DFT results

r²SCAN gives Cu5 F14 (space group P-1) a largest atomic moment of 1.18 μB and a magnetisation of 0.50 T.
r²SCAN predicts that Co3 Cr3 Se8 (space group R-3m) has a largest atomic moment of 2.77 μB, a magnetisation of 0.13 T and a lead of parallel spins over the best other order of -32 meV per magnetic atom.
r²SCAN gives Co2 Fe1 Sc1 (space group Fm-3m) a largest atomic moment of 3.10 μB, a magnetisation of 1.11 T, a size of the spin polarisation at Fermi level of 59 % and a lead of parallel spins over the best other order of 208 meV per magnetic atom.
r²SCAN+rVV10 predicts that manganese(III) arsenate (space group I4₁md) has a largest atomic moment of 3.32 μB, a magnetisation of 0.79 T and a lead of parallel spins over the best other order of 23 meV per magnetic atom.
r²SCAN+rVV10 gives F7 Li1 V2 (space group C222₁) a largest atomic moment of 1.57 μB and a magnetisation of 0.43 T.
r²SCAN predicts that Eu1 O8 P2 Si1 (space group P-3) (remark: the magnetic order is undecided) has a largest atomic moment of 6.88 μB, a magnetisation of 0.60 T and a lead of parallel spins over the best other order of 0.0 meV per magnetic atom.
r²SCAN+rVV10 predicts that Ba2 Ni1 Sb2 (space group Ibam) has a largest atomic moment of 0.11 μB, a magnetisation of 0.01 T, a size of the spin polarisation at Fermi level of 4 % and a lead of parallel spins over the best other order of 0.0 meV per magnetic atom.
PBE gives Ce1 S2 Sc1 (space group P-3m1) a largest atomic moment of 0.87 μB, a magnetisation of 0.16 T, a size of the spin polarisation at Fermi level of 57 % and a lead of parallel spins over the best other order of 1 meV per magnetic atom.
r²SCAN predicts that C1 Ni3 U5 (space group Ama2) has a largest atomic moment of 1.94 μB and a size of the spin polarisation at Fermi level of 48 %.
PBE predicts that Cs5 Gd1 O3 S1 (space group P1) has a largest atomic moment of 6.71 μB, a magnetisation of 0.23 T and a lead of parallel spins over the best other order of 0.0 meV per magnetic atom.
r²SCAN+rVV10 gives Fe2 H2 O7 Sr3 (space group Cmmm) a largest atomic moment of 3.57 μB, a magnetisation of 0.00 T and a lead of parallel spins over the best other order of -374 meV per magnetic atom.
r²SCAN+rVV10 predicts that CrS (space group I4/mmm) has a largest atomic moment of 2.88 μB, a magnetisation of 0.00 T, a size of the spin polarisation at Fermi level of 0.0 % and a lead of parallel spins over the best other order of -549.4 meV per magnetic atom. When CrS (monoclinic, C2/c) is measured, the ordered moment is 3.4 μB (for Cr, neutron diffraction).